Calculated properties

Compound  Space group  Method  Result
CsGaNH  P3m1  r2SCAN+D4  unit cell volume 65.97 Å³; number of formula units Z 1
hexagonal MoP  -  MACE-MPA-0 (machine-learned potential)  volume of the unit cell (Z = 1) 28.38 Å³
V2IrC  R-3m  DFT-r2SCAN  conventional cell volume (hexagonal axes) 136.9 Å³; number of atoms in the cell 12; volume per atom 11.41 Å³
Ca2TiSnO6  R3  DFT-r2SCAN  unit cell volume (hexagonal axes) 357.6 Å³; number of formula units Z 3
PtCuAl5  Cm, no. 8  DFT-PBEsol  volume of the conventional unit cell 212.3 Å³; number of atoms in the cell 14
antifluorite Li2S  Fm-3m  optB88-vdW  cell volume V (Z = 4) 183.8 Å³
Sr2La2MgRu3O12  P2_1/c, no. 14  DFT-r2SCAN  unit-cell volume 489.2 Å³; number of atoms in the cell 40
WNbCSi  Pmm2  PET-MAD-S 1.6 (machine-learned potential)  cell volume (Z = 1) 54.44 Å³; volume per atom 13.61 Å³